Computed values

| crystal | space group | case | functional | remark | result | lab value |
|---|---|---|---|---|---|---|
| BeMg₂P₆Si₃ | #122 | - | r2SCAN | - | calculated Eg^dir 1.59 eV | - |
| B-ditantalum pentoxide | - | - | r2SCAN | - | hole Fröhlich coupling constant 4.30; hole polaron binding energy 394 meV; effective longitudinal optical phonon frequency 86 meV | - |
| Mn₂O₅Sc | #63 | - | r2SCAN | - | maximum on-site magnetic moment 2.89 Bohr magnetons; μ_0M_s 0.00 T; modulus of the electron spin polarization P(EF) 0.00 %; energy by which FM order is favored over the best competing order -41 meV per magnetic atom | - |
| C15H11NOS2 | P-1 | - | r²SCAN+rVV10 | - | hull distance 196 meV atom⁻¹; cohesive energy 5.21 eV/atom; mass density 1.51 g/cm3 | - |
| Sr2AuAl4Si3 | P-4m2 | - | r2SCAN | - | real part of the dielectric function at 633 nm 0.16; imaginary dielectric function ε2(633 nm) 20 | - |
| TaW₃ | #71 | -1% biaxial strain in the (001) plane | r2SCAN | without LO-TO splitting | highest-frequency Γ mode without LO–TO splitting 225 1/cm | - |
| Be₂HgSe₅Zn₂ | #160 | -1.5% uniaxial strain along [11-20] | HSE06 | - | calculated band gap 1.46 eV | - |
| BeH₆KRh | #149 | - | r2SCAN | - | DOS effective mass md* of the conduction band 1.4 m_e; conduction-band effective DOS at room temperature 4.2e+19 cm^-3; energy separation to the next conduction band 2.25 eV; effective hole mass 1.0 m_e; valence band DOS mass 1.8 m_e; valence-band effective DOS at room temperature 6e+19 cm^-3 | - |
| Ni₃Pt₁₂Ru | #123 | - | r2SCAN | - | magnitude of ms(Ru) with SOC 1.72 Bohr magnetons; total spin moment M_spin with spin–orbit coupling (SOC) 7.72 μB per formula unit | - |
| Co3Mn5O16 | Cm | - | r²SCAN+U | - | DOS effective mass md* of the conduction band 4.5 m_e; conduction-band effective DOS at room temperature 2.4e+20 cm^-3; splitting between the lowest CB and the next like-spin CB 0.28 eV; separation between Ec↑ and Ec↓ 0.05 eV; effective hole mass 6.2 m_e; valence band DOS mass 3.4 m_e | - |
| Mn₂SbTi | #225 | neutral vacancy on the Mn sublattice (V_Mn), 32-atom cell, from the pure elements | PET-OMat-S (machine-learned potential) | - | formation energy 0.39 eV | - |
| Cd₄F₆O | #137 | neutral vacancy on the Cd sublattice (V_Cd), 44-atom cell | HSE06 | - | calculated gap between the highest occupied and lowest unoccupied levels 0.048 eV; net spin magnetisation per cell 2 Bohr magnetons; largest atomic spin magnetic moment 0.909 Bohr magnetons | - |
| CrTiW | #107 | - | r2SCAN | - | ωp 5.47 eV; Fermi velocity vF (rms) 4.15 ×10⁵ m/s; ρλ 7.46 ×10⁻¹⁶ Ω m²; smallest principal plasma frequency 3.70 eV; ωp,max 6.16 eV; ρλ product along the best axis 5.88 ×10⁻¹⁶ Ω m² | - |
| La7Ru2Ga2 | Imm2 | - | r2SCAN | - | number of 5d electrons per lanthanum atom in filled states 2.1; centre of gravity of the occupied La 5d states with respect to the Fermi energy -1.59 eV; number of 4f electrons per lanthanum atom in filled states 0.2; centre of gravity of the occupied La 4f states with respect to the Fermi energy -1.34 eV; number of 4d electrons per ruthenium atom in filled states 7.4; centre of gravity of the occupied Ru 4d states with respect to the Fermi energy -1.97 eV | - |
| mercury(II) selenide | #62 | -1.5% biaxial strain in the (100) plane | r²SCAN+D3(BJ) | - | lowest Γ-point phonon frequency excluding acoustic modes (imaginary reported as negative) 16.48 1/cm | - |
| cubic perovskite strontium metasilicate | - | at 15 GPa | AM05 | - | lowest Γ-point phonon frequency excluding acoustic modes (imaginary reported as negative) 274.1 1/cm; one-third of the trace of the high-frequency dielectric tensor 3.904; orientationally averaged refractive index in the long-wavelength limit 1.976; signed birefringence (nε − nω) 0.000 | SrSiO3 (monoclinic) at ambient pressure: refractive index = 1.599 (at 589 nm, smaller of two listed indices) |
| GaNiRhSc | #216 | - | r2SCAN | - | total magnetic moment per atom 0.16 μ_B/atom | - |
| Br₆CsRb₂Tl₃ | #12 | - | HSE06 | - | calculated Eg^dir 4.10 eV; bandgap calculated with spin–orbit coupling (SOC) 3.77 eV; calculated spin-orbit-corrected direct band-gap energy 3.88 eV | - |
| Au₂KRbSSe | #38 | -1% biaxial strain in the (001) plane | SCAN+rVV10 | - | average volume per atom 28.9 A^3/atom | - |
| AlAs₄B₂In | #25 | on the lattice of InAlB2P4 | GW (G0W0 from r²SCAN) | - | calculated direct gap Eg,dir 0.776 eV | - |
| ZnGeAs2 | P-4m2 | at 600 K | r2SCAN | - | frequency below which phonons contribute 50% of κL 51 1/cm; frequency below which phonons contribute 90% of κL 117 1/cm | - |
| sulvanite-type copper vanadium telluride | #215 | - | r2SCAN | - | mass density 6.06 g/cm3; decomposition energy ΔEd (compound minus competing phases) -49 meV atom⁻¹; cohesive energy 3.48 eV/atom | - |
| Ge₂PtRb₂(010) | #2 | - | r²SCAN+rVV10 | - | γ_surf 0.32 J/m2 | - |
| α-aluminum(III) oxide | - | N on the O site (N_O), in the growth that favours it most | r²SCAN with HSE06 band edges | further charges may be stable | charge-state +2 formation energy (EF at the VB maximum) 0.14 eV; charge-state +1 formation energy (EF at the VB maximum) 1.32 eV; charge-state 0 formation energy (EF at the VB maximum) 2.48 eV; charge-state -1 formation energy (EF at the VB maximum) 5.63 eV | - |